DFT results

WCl6 [R-3]; PBEsol; volume of the conventional unit cell (hexagonal axes, 21 atoms): 569.1 Å³
Sc3S4 [R-3m]; r2SCAN; volume of the conventional unit cell (hexagonal axes, 21 atoms): 435.5 Å³
Si2CGe [P3m1]; PET-OMat-S (machine-learned potential); volume of the conventional unit cell (4 atoms): 61.15 Å³; volume per atom: 15.29 Å³
MgZn2Se3 [Imm2]; PBEsol; volume of the conventional unit cell (12 atoms): 282.3 Å³
Ni2AlSb [P4mm]; MACE-MPA-0 (machine-learned potential); volume of the conventional unit cell (4 atoms): 59.98 Å³
rock-salt PbTe; PBEsol; volume of the conventional unit cell (8 atoms): 267.7 Å³
Ta2GaCl6 [C2/m]; rev-vdW-DF2; volume of the conventional unit cell (18 atoms): 415.3 Å³
K2Ac3Te4 [P-3m1]; r2SCAN+rVV10; volume of the conventional unit cell (Z = 1): 391.1 Å³; volume per atom: 43.46 Å³
B2SbP [P-4m2]; PET-MAD-S 1.6 (machine-learned potential); volume of the conventional unit cell (Z = 1): 58.34 Å³
LiAl(CO3)2 [R-3]; r2SCAN; volume of the conventional unit cell (hexagonal axes, 30 atoms): 260.1 Å³; volume per atom: 8.670 Å³
VW4Ir5 [P4/mmm]; r2SCAN; volume of the conventional unit cell: 146.5 Å³; number of atoms in the cell: 10; volume per atom: 14.65 Å³
Cu4GaAl3(SO4)8 [C2/m]; r2SCANh; volume of the conventional unit cell (96 atoms): 1200 Å³
BC8 Si; PET-MAD-S 1.6 (machine-learned potential); volume of the conventional unit cell: 293.7 Å³; number of atoms in the cell: 16
palladosilicide (Pd2Si); PBEsol; volume of the conventional unit cell (9 atoms): 125.5 Å³
B3AlNP3 [Amm2]; SevenNet-0 (machine-learned potential); volume of the conventional unit cell: 183.0 Å³; number of atoms in the cell: 16; volume per atom: 11.44 Å³
HgSiBi2 [P3m1]; PET-OMAD-S (machine-learned potential); volume of the conventional unit cell (4 atoms): 135.5 Å³; volume per atom: 33.87 Å³
WMoO4 [P-6m2]; PBE+U+D3(BJ); volume of the conventional unit cell (6 atoms): 69.11 Å³; volume per atom: 11.52 Å³
Ti3W2O11Cl2 [P1]; r2SCAN+rVV10; volume of the conventional unit cell (Z = 1): 257.2 Å³; volume per atom: 14.29 Å³
WMoN2 [P63/mmc]; MACE-MPA-0 (machine-learned potential); volume of the conventional unit cell: 79.44 Å³; number of formula units Z: 2
BaSe2 [C2/c]; AM05; volume of the conventional unit cell: 389.7 Å³; number of atoms in the cell: 12
TaCrMo4C4 [P2/m]; r2SCAN+rVV10; volume of the conventional unit cell (Z = 1): 114.6 Å³
Mg3Pd3P4 [P-43m]; r2SCAN; volume of the conventional unit cell: 188.1 Å³; number of formula units Z: 1; volume per atom: 18.81 Å³
LiAg3Bi2O6 [P6322]; r2SCAN; volume of the conventional unit cell: 373.7 Å³; number of formula units Z: 2
TiCoSn [F-43m]; PBE0; volume of the conventional unit cell: 215.4 Å³; number of atoms in the cell: 12
TiAs2O6F2 [P-3]; SCAN+rVV10; volume of the conventional unit cell (11 atoms): 151.1 Å³; volume per atom: 13.74 Å³
matlockite-type BiOBr; vdW-DF3-opt2; volume of the conventional unit cell: 126.2 Å³; number of formula units Z: 2; volume per atom: 21.04 Å³
CsAgTe [P-6m2]; PET-MAD-S 1.6 (machine-learned potential); volume of the conventional unit cell (Z = 1): 113.3 Å³
FeNiSi2 [Pmn21]; PBEsol; volume of the conventional unit cell (Z = 2): 92.68 Å³
Re5Ga [Cmmm]; PBEsol; volume of the conventional unit cell (12 atoms): 174.2 Å³
Ti3O5 [Cmc21]; r2SCAN+U; volume of the conventional unit cell (Z = 4): 378.6 Å³; volume per atom: 11.83 Å³
IrCuBe2 [Fm-3m]; PBEsol; volume of the conventional unit cell (16 atoms): 161.6 Å³
SrCa5 [C2/m]; r2SCAN; volume of the conventional unit cell: 542.0 Å³; number of formula units Z: 2